First-principles data

* Ca6NiPd2In3 [Cmmm]: PET-OMat-S (machine-learned potential) (remark: doubtful: it relaxed to a cell whose proportions differ from the given one's by over 8%) volume of the conventional unit cell 600.5 Å³, number of atoms in the cell 24
* NiCu5 [Cmmm]: r2SCAN volume of the unit cell (12 atoms) 134.6 Å³, volume per atom 11.22 Å³
* NaGdO2 [I41/amd]: r2SCAN unit cell volume 226.1 Å³, number of formula units Z 4
* Mg2CdP2 [P3m1]: r2SCAN cell volume 99.54 Å³, number of atoms in the cell 5